{"compound": "Mg2CdZnSe4", "space_group": "I-42m, no. 121", "method": "ensemble Monte Carlo (on r2SCAN's valleys corrected by HSE06)", "transient electron drift velocity averaged over the initial 50 nm at 100 kV/cm [10⁷ cm/s]": 2.52, "electron drift velocity at 100 kV/cm [10⁷ cm/s]": 1.35}